DFT results

Crystal; Symmetry; Method; Result
Tl3SBr; C2/m; r2SCAN+rVV10; "energy above the convex hull 59 meV per atom; cohesion energy 2.90 eV per atom; density ρ 7.68 g/cm³; SOC-corrected formation energy -0.505 eV per atom"
orthorhombic Ag2Cl6Pd; Pnnm; r2SCAN; "b-axis hole mass mh,b 1.4 m_e; mh* along a 4.0 m_e; hole effective mass along the c axis 6.4 m_e"
rhombohedral Bi3Rh2; R-3c; r2SCAN; "absorption cross section per unit volume of a small sphere in water from 400 to 700 nm 13 μm²/μm³; absorption cross section per unit volume of a small sphere in water from 700 to 1350 nm 4.4 μm²/μm³"
orthorhombic EuPS4Tl; Pnma; r2SCAN+rVV10; "maximum local spin magnetic moment μ_spin within a sphere 6.83 μ_B; min E(other magnetic orders) − min E(altermagnetic orders) -0.1 meV per magnetic atom"
hexagonal Ru (10-10)/monoclinic La2Si2O7 (001) stack; -; r2SCAN+rVV10; "shortest nearest-neighbor distance across the interface 2.06 angstrom; interfacial dipole shift 0.846 eV"
orthorhombic Al3Cu4; Immm; PBEsol; bulk modulus 133 GPa
Ca2NiP2; C2/m; r2SCAN; "ε′(633 nm) 6.0; absorptive part ε2 of the complex permittivity for 633 nm light 10"
orthorhombic B4MoNi2; Immm; r2SCAN; "shear modulus μ 128 GPa; modulus of elasticity 334 GPa; Poisson ratio 0.31; density ρ 7.31 g/cm³; bulk modulus of elasticity 293 GPa; universal anisotropy index A^U 0.84"